Computed values

With PET-MAD-S 1.6 (machine-learned potential), we obtain for cubic triniobium tin a volume of the unit cell of 150.2 Å³ and a number of formula units Z of 2.
Calculations on Ba2PbBiO6 (C2/m) with DFT (r2SCAN) yield a unit-cell volume of 323.6 Å³ and a number of atoms in the cell of 20.
With PET-OMat-S (machine-learned potential), we obtain for Nb2MoN3 (I4/mmm) a cell volume of 130.5 Å³ and a number of atoms in the cell of 12.
Calculations on IrGa2 (P-62m) with DFT (PBEsol) yield a unit cell volume (9 atoms) of 132.2 Å³.
Calculations on InP (P-6m2) with PET-OMAD-S (machine-learned potential) yield a unit-cell volume of 42.17 Å³, a number of atoms in the cell of 2 and a volume per atom of 21.08 Å³.
Calculations on SrLaVO4 (Cmcm) with DFT (PBEsol) yield a volume of the conventional unit cell (28 atoms) of 365.8 Å³.
Calculations on KNi2BiTe (I4mm) with r2SCAN+rVV10 yield a conventional cell volume of 237.6 Å³ and a number of formula units Z of 2.
With BEEF-vdW, we obtain for Co3CdN (Pm-3m) a unit cell volume of 57.85 Å³ and a number of formula units Z of 1.